DFT (r2SCAN) gives Y4Ag3Ga (R-3m, No. 166) a nearest neighbours (Y–Ag) of 3.11 Å and a nearest neighbours (Y–Ga) of 3.12 Å.